compound & space group & theory & result \\
\hline
NbV3O8 & C222 & SevenNet-l3i5 (machine-learned potential) & cell volume 292.8 Å³; number of atoms in the cell 24 \\
CsAlSeS & P21/c & DFT-r2SCAN & unit-cell volume 530.1 Å³; number of formula units Z 4; volume per atom 33.13 Å³ \\